Within LAK, ordered Ba$_{0.5}$Sr$_{0.5}$TiO$_3$ (Fm$\bar{3}$m) is found to have a cell volume (40 atoms) of 505.6 Å³.

Within r2SCAN meta-GGA, La$_2$Ni$_9$Sb (Cmmm) is found to have a volume of the conventional unit cell of 356.2 Å³, a number of atoms in the cell of 24 and a volume per atom of 14.84 Å³.

Within DFT-LDA, NiAu$_3$In$_2$ (P$\bar{3}$m1) is found to have a conventional cell volume of 100.2 Å³, a number of formula units Z of 1 and a volume per atom of 16.70 Å³.

MgPt$_2$B (P6$_2$22) was studied in r2SCAN meta-GGA, where its unit cell volume equals 178.8 Å³ and its number of formula units Z equals 3.

Within DFT (PBEsol), ordered Sr$_{0.25}$Ca$_{0.75}$F$_2$ (Pm$\bar{3}$m) is found to have a unit cell volume of 167.8 Å³ and a number of atoms in the cell of 12.

Within DFT (PBE), LiCuMn2O8(O2) (P1) is found to have a conventional cell volume (14 atoms) of 291.2 Å³.

Within r2SCAN meta-GGA, SrRh$_2$Sb$_2$ (P4/nmm) is found to have a unit cell volume (10 atoms) of 221.2 Å³ and a volume per atom of 22.12 Å³.

Within r2SCAN+D4, tungsten dioxydichloride (Cc) is found to have a cell volume (Z = 4) of 418.0 Å³.